compound & space group & system & theory & remark & result \\
\hline
CsKS & P4₂/mmc, no. 131 & - & DFT (r2SCAN) & - & lowest zone-center optical phonon frequency (negative if imaginary) 49.50 cm-1 \\
BaAgSn₃ & I4mm, no. 107 & - & HISS & - & lowest zone-center optical phonon frequency (negative if imaginary) 55.03 cm-1 \\
Ag2ZnGeS4 & I-42m & - & DFT (PBEsol) & - & lowest zone-center optical phonon frequency (negative if imaginary) 48.80 cm-1 \\
TiCr₃ & Immm, no. 71 & - & SevenNet-0 (machine-learned potential) & doubtful: it relaxed to a cell whose proportions differ from the given one's by over 8% & lowest zone-center optical phonon frequency (negative if imaginary) 146.3 cm-1 \\
In₂Ga₃AsBi₄ & Imm2, no. 44 & - & PET-OMat-S (machine-learned potential) & metallic, and in good metals electrons carry most of the heat; the lattice part leaves out scattering by electrons, so may be too high & lowest zone-center optical phonon frequency (negative if imaginary) 22.38 cm-1; isotropic average of the lattice thermal conductivity tensor at 300 K 2.949 W m⁻¹ K⁻¹; lattice thermal conductivity (κxx + κyy + κzz)/3 at 300 K with one isotope per element 2.953 W m⁻¹ K⁻¹ \\
AgPtAu₆ & I4/mmm, no. 139 & - & MACE-MPA-0 (machine-learned potential) & - & lowest zone-center optical phonon frequency (negative if imaginary) 57.19 cm-1 \\
HgF₂ & Pnma, no. 62 & uniaxial strain ∥ [100]: +2% & hybrid DFT (HSE06) & - & lowest zone-center optical phonon frequency (negative if imaginary) 30.19 cm-1 \\
Mn₂N & P6₃/mmc, no. 194 & - & DFT (PBEsol) & - & lowest zone-center optical phonon frequency (negative if imaginary) 167.6 cm-1 \\
W₂Mo & Cmmm, no. 65 & - & DFT (PBEsol) & - & lowest zone-center optical phonon frequency (negative if imaginary) 123.2 cm-1 \\
CsSnP & R3m, no. 160 & - & MACE-MPA-0 (machine-learned potential) & - & lowest zone-center optical phonon frequency (negative if imaginary) 62.75 cm-1 \\
Co4Al3GaGe4 & I4mm & - & PET-OMat-S (machine-learned potential) & - & lowest zone-center optical phonon frequency (negative if imaginary) 103.3 cm-1 \\
LaIr2Al2 & I4/mmm & - & MACE-MPA-0 (machine-learned potential) & - & lowest zone-center optical phonon frequency (negative if imaginary) 79.14 cm-1 \\